DFT results

compound & system & functional & (+1/0) CTL above the VBM [eV] & (0/-1) CTL above the VBM [eV] \\
\hline
α-gallium(III) nitride & lithium–tin complex (Li_Ga–Sn_Ga) & DFT (r2SCAN) & -0.11 & 0.38 \\